Calculated properties

SrB2C2 in P4/mbm
functional: r²SCAN
cell volume V (10 atoms): 119.1 Å³
volume per atom: 11.91 Å³

Pb2SnTiO6 in P4mm
functional: r²SCAN
cell volume V (Z = 1): 132.6 Å³